{"formula": "Ba2IrPtO6", "sg": "Fm-3m", "xc": "vdW-DF", "cell volume [Å³]": 578.2, "number of formula units Z": 4, "volume per atom [Å³]": 14.45}
{"formula": "Ga1 Li3", "sg": "Fm-3m", "xc": "GGA-PBEsol", "cell volume [Å³]": 248.0, "number of formula units Z": 4}